Simulation summary

crystal	space group	system	method	result
YbSn intermetallic	P4/mmm	(101) facet, outermost layer YbSn, subsurface YbSn	r²SCAN	outer atoms move out from slab middle (Sn) 0.07 Å; outer atoms move out from slab middle (Yb) -0.04 Å
cristobalite-like GeSe2(110) surface	I-42d	outermost layer a half-occupied layer of GeSe2, subsurface GeSe2	r2SCAN+rVV10	outer atoms move out from slab middle (Se) -0.53 Å; outer atoms move out from slab middle (Ge) -2.21 Å
La5P4Se	Immm	(001) surface, ending in half a plane of LaSe over P	r2SCAN+rVV10	outer atoms move out from slab middle (La) -0.28 Å; outer atoms move out from slab middle (Se) 0.00 Å
alpha-FeSO4(110) surface	-	outermost layer a half-occupied layer of Fe, subsurface O	r2SCAN+U	outer atoms move out from slab middle (Fe) -1.00 Å